In₃Al₂P₅ (R3m, no. 160); HSE; lowest optical phonon frequency at Γ (imaginary shown as negative) 44.75 cm⁻¹
Se (P3₁21, no. 152), sheared by +1.5% between the [112̄0] and [0001] axes; r2SCAN+D3(BJ); lowest optical phonon frequency at Γ (imaginary shown as negative) 107.0 cm⁻¹
BeCdGe₂As₄ (I4̄2m, no. 121), constrained to the BeZnGe₂As₄ lattice; PET-OMat-S (machine-learned potential); lowest optical phonon frequency at Γ (imaginary shown as negative) 57.36 cm⁻¹
NbMo₄Pt₂Al (P4̄m2, no. 115); MACE-MPA-0 (machine-learned potential); lowest optical phonon frequency at Γ (imaginary shown as negative) 54.26 cm⁻¹
Cd₅HgZn₂Se₈ (P3m1, no. 156); GGA-PBEsol; lowest optical phonon frequency at Γ (imaginary shown as negative) 15.95 cm⁻¹; lattice thermal conductivity (κ_xx + κ_yy + κ_zz)/3 at 300 K 1.883 W/m-K; lattice thermal conductivity κ_⊥ (normal to c) at 300 K 2.146 W/m-K; c-axis lattice thermal conductivity at 300 K 1.357 W/m-K; directionally averaged lattice thermal conductivity at 300 K without isotope scattering 1.911 W/m-K
B19 MoIr (Pmma), +2% biaxial strain in the (001) plane, other dimensions held; r²SCAN (remark: doubtful: differences from other cells or methods may come from unequal k-meshes, smearings or other settings); lowest optical phonon frequency at Γ (imaginary shown as negative) 29.09 cm⁻¹
Mg₂SeTe (R3m, no. 160), (0001) biaxial strain, ε = -3.6%; r²SCAN; lowest optical phonon frequency at Γ (imaginary shown as negative) 44.61 cm⁻¹
NdAgSeTe (R3̄m, no. 166); MACE-MPA-0+D3(BJ) (machine-learned potential); lowest optical phonon frequency at Γ (imaginary shown as negative) 19.15 cm⁻¹
NaLi₃Sr₂Te₄ (Cm, no. 8); GGA-PBEsol; lowest optical phonon frequency at Γ (imaginary shown as negative) 49.05 cm⁻¹; average high-frequency dielectric constant 5.472; polarization-averaged long-wavelength refractive index 2.339
RhCu2In (P4/mmm), +2.4% uniaxial strain along [001], other dimensions held; SevenNet-l3i5 (machine-learned potential); lowest optical phonon frequency at Γ (imaginary shown as negative) 100.1 cm⁻¹
Cu₃Ag (P6̄m2, no. 187); HISS; lowest optical phonon frequency at Γ (imaginary shown as negative) 54.27 cm⁻¹
InGaAsSb (Cc); GGA-PBEsol; lowest optical phonon frequency at Γ (imaginary shown as negative) 48.00 cm⁻¹
Ca₄BiTe₂Br (I4/mmm, no. 139), at 2 GPa; DFT-LDA; lowest optical phonon frequency at Γ (imaginary shown as negative) 53.04 cm⁻¹
BeO₂ (Pa3̄, no. 205), +2% (001) biaxial strain, out-of-plane dimension fixed; r²SCAN; lowest optical phonon frequency at Γ (imaginary shown as negative) 246.4 cm⁻¹; average high-frequency dielectric constant 3.511; polarization-averaged long-wavelength refractive index 1.874
SnBeSeTe (P6₃mc, no. 186); r2SCAN+rVV10; lowest optical phonon frequency at Γ (imaginary shown as negative) 14.96 cm⁻¹
V₃Mo₂ (R3̄m, no. 166), uniaxial strain ∥ [0001]: -2.25%, transverse dimensions constant; r²SCAN; lowest optical phonon frequency at Γ (imaginary shown as negative) 214.3 cm⁻¹
BeMgZn₂S₄ (P4̄2m, no. 111); GGA-PBEsol; lowest optical phonon frequency at Γ (imaginary shown as negative) 90.26 cm⁻¹; average high-frequency dielectric constant 5.420; polarization-averaged long-wavelength refractive index 2.328; signed birefringence (n_ε − n_ω) 0.000
HfTiSe2Te2 (Pm), +1.5% biaxial strain in the (100) plane; rVV10; lowest optical phonon frequency at Γ (imaginary shown as negative) 58.09 cm⁻¹
PdNi₂Ge₄ (R3̄m, no. 166), (0001) biaxial strain, ε = +4.5%; PET-OMat-S (machine-learned potential); lowest optical phonon frequency at Γ (imaginary shown as negative) 54.87 cm⁻¹
Fe₂PbO₄ (Fd3̄m, no. 227); r²SCAN (remark: not the ground state); lowest optical phonon frequency at Γ (imaginary shown as negative) 95.78 cm⁻¹
Co₂NiSn₃ (C2/m, no. 12), constrained to the Co₂NiAl₃ lattice; GGA-PBEsol; lowest optical phonon frequency at Γ (imaginary shown as negative) 77.32 cm⁻¹
Hg₂Cd₂SeTe₃ (Fmm2, no. 42); PET-OMAD-S (machine-learned potential); lowest optical phonon frequency at Γ (imaginary shown as negative) 19.03 cm⁻¹; lattice thermal conductivity (κ_xx + κ_yy + κ_zz)/3 at 300 K 0.955 W/m-K; directionally averaged lattice thermal conductivity at 300 K without isotope scattering 0.957 W/m-K
KGaC2O6 (R-3); SevenNet-0 (machine-learned potential); lowest optical phonon frequency at Γ (imaginary shown as negative) 103.0 cm⁻¹
CdHOBr (P6₃mc, no. 186), (0001) biaxial strain, ε = +3%; GGA-PBEsol; lowest optical phonon frequency at Γ (imaginary shown as negative) 32.64 cm⁻¹; average high-frequency dielectric constant 4.386; polarization-averaged long-wavelength refractive index 2.094; signed birefringence (n_ε − n_ω) -0.073